Calculated properties

CuGa2AsS2 [I-4m2], holes by r2SCAN+SOC (remark: The undoped crystal's own electrons and holes change the coefficient by 10 μV/K or more up to 10¹⁹ per cm³ at 600 K and up to 10¹⁹ at 900 K, and the second set's often at heavier doping and lower temperature too. Those values, of which some even have their sign reversed, hang on the gap, and on giving electrons and holes the same relaxation time. r2SCAN usually makes a gap too narrow. HSE06 gives these bands a gap of 1.14 eV) → S at carrier concentration 1e+18 cm⁻³ and T = 600 K 114 μV K⁻¹, S at carrier concentration 1e+19 cm⁻³ and T = 600 K 450 μV K⁻¹, S at carrier concentration 1e+20 cm⁻³ and T = 600 K 274 μV K⁻¹, S at carrier concentration 1e+21 cm⁻³ and T = 600 K 116 μV K⁻¹
orthorhombic Al<sub>2</sub>PbS<sub>4</sub> [Cccm], holes by HSE06+SOC → S at carrier concentration 1e+18 cm⁻³ and T = 600 K 703 μV K⁻¹, S at carrier concentration 1e+19 cm⁻³ and T = 600 K 505 μV K⁻¹, S at carrier concentration 1e+20 cm⁻³ and T = 600 K 308 μV K⁻¹, S at carrier concentration 1e+21 cm⁻³ and T = 600 K 125 μV K⁻¹
orthorhombic aluminum thiophosphate (AlPS<sub>4</sub>) [I222], electrons in the conduction band by HSE06+SOC → S at carrier concentration 1e+18 cm⁻³ and T = 600 K -605 μV K⁻¹, S at carrier concentration 1e+19 cm⁻³ and T = 600 K -408 μV K⁻¹, S at carrier concentration 1e+20 cm⁻³ and T = 600 K -216 μV K⁻¹, S at carrier concentration 1e+21 cm⁻³ and T = 600 K -76 μV K⁻¹
orthorhombic silver selenate (Ag<sub>2</sub>SeO<sub>4</sub>) [Fddd], holes by HSE06+SOC → S at carrier concentration 1e+18 cm⁻³ and T = 600 K 818 μV K⁻¹, S at carrier concentration 1e+19 cm⁻³ and T = 600 K 620 μV K⁻¹, S at carrier concentration 1e+20 cm⁻³ and T = 600 K 421 μV K⁻¹, S at carrier concentration 1e+21 cm⁻³ and T = 600 K 222 μV K⁻¹
monoclinic Ca<sub>4</sub>GeN<sub>4</sub> [P2<sub>1</sub>/c], holes by r2SCAN+SOC → S at carrier concentration 1e+18 cm⁻³ and T = 600 K 771 μV K⁻¹, S at carrier concentration 1e+19 cm⁻³ and T = 600 K 572 μV K⁻¹, S at carrier concentration 1e+20 cm⁻³ and T = 600 K 375 μV K⁻¹, S at carrier concentration 1e+21 cm⁻³ and T = 600 K 185 μV K⁻¹
BiSbTe2S [R3m], holes by r2SCAN+SOC (remark: The undoped crystal's own electrons and holes change the coefficient by 10 μV/K or more up to 10¹⁸ per cm³ at 300 K, up to 10¹⁹ at 600 K and up to 10²⁰ at 900 K, and the second set's often at heavier doping and lower temperature too. Those values hang on the gap, and on giving electrons and holes the same relaxation time. r2SCAN usually makes a gap too narrow. HSE06 gives these bands a gap of 0.05 eV) → S at carrier concentration 1e+19 cm⁻³ and T = 600 K 246 μV K⁻¹, S at carrier concentration 1e+20 cm⁻³ and T = 600 K 212 μV K⁻¹, S at carrier concentration 1e+21 cm⁻³ and T = 600 K 94 μV K⁻¹
monoclinic F<sub>7</sub>GeSc [P2<sub>1</sub>/m], holes by HSE06+SOC (remark: The holes are so heavy that they may hop rather than move in bands, which the calculation assumes) → S at carrier concentration 1e+18 cm⁻³ and T = 600 K 810 μV K⁻¹, S at carrier concentration 1e+19 cm⁻³ and T = 600 K 611 μV K⁻¹, S at carrier concentration 1e+20 cm⁻³ and T = 600 K 414 μV K⁻¹, S at carrier concentration 1e+21 cm⁻³ and T = 600 K 223 μV K⁻¹
rhombohedral BaH<sub>2</sub>O<sub>10</sub>V<sub>2</sub>Zn<sub>3</sub> [R-3m], holes by r2SCAN+SOC → S at carrier concentration 1e+18 cm⁻³ and T = 600 K 769 μV K⁻¹, S at carrier concentration 1e+19 cm⁻³ and T = 600 K 571 μV K⁻¹, S at carrier concentration 1e+20 cm⁻³ and T = 600 K 373 μV K⁻¹, S at carrier concentration 1e+21 cm⁻³ and T = 600 K 178 μV K⁻¹